- ordered Hf₀.₇₅Ti₀.₂₅Br₂.₅I₀.₅ [Cm]: r2SCAN+D3(BJ) cell volume V (32 atoms) 1024 Å³, volume per atom 32.00 Å³
- Ga2BP3 [I-4m2]: DFT-PBEsol cell volume V (Z = 2) 203.6 Å³
- La3In [P63/mmc]: vdW-DF unit cell volume 279.2 Å³, number of formula units Z 2, volume per atom 34.90 Å³
- zinc disulfide (ZnS₂) [P4̄2₁m]: DFT-HSE06 unit cell volume (Z = 2) 146.1 Å³
- cesium titanium trichloride (CsTiCl₃) [C2/m]: r2SCAN+U+rVV10 unit cell volume 1113 Å³, number of atoms in the cell 40
- Sr₂Y₂NaAgSe₆ [Amm2]: DFT-PBEsol cell volume 604.8 Å³, number of atoms in the cell 24
- PtTi₇ [Fm3̄m]: DFT-r2SCAN unit cell volume 535.6 Å³, number of atoms in the cell 32, volume per atom 16.74 Å³
- orthorhombic platinum silicide [Pnma]: BEEF-vdW cell volume V 124.1 Å³, number of atoms in the cell 8, volume per atom 15.51 Å³